Q: What does r²SCAN+SOC give for half-Heusler ZrCoSb?
A: The unit cell volume is 223.1 Å³ and the number of atoms in the cell is 12.